First-principles data

BaPt (Fm-3m) was studied in DFT (PBE), where its cell volume V equals 265.6 Å³ and its number of formula units Z equals 4.